{"compound": "Ga5NSb4", "space_group": "Imm2, No. 44", "method": "PBE", "unit cell volume [Å³]": 510.3, "number of formula units Z": 2}
{"compound": "LaYCu2O4", "space_group": "P-3m1, No. 164", "method": "HSE06", "unit cell volume (Z = 1) [Å³]": 133.8}